Ba2HoOsO6 in Fm-3m, cubic
functional: r²SCAN
average electron effective mass: 0.76 m_e